phonons alone in r²SCAN, at 300 K gives Nb3CuB3 (Cmcm, No. 63) (spin-orbit: if heavy) a phonon-limited resistivity at 300 K of 15.77 μΩ cm and a mean free path of electrons at 300 K in r2SCAN, with any correction for spin-orbit coupling of 11.8 nm.

phonons alone in PBEsol, with the spins held in order, at 300 K predicts that VMnGa5 (Cmmm) has a phonon-limited resistivity at 300 K of 52.72 μΩ cm and a phonon-limited mean free path of electrons at 300 K of 5.9 nm.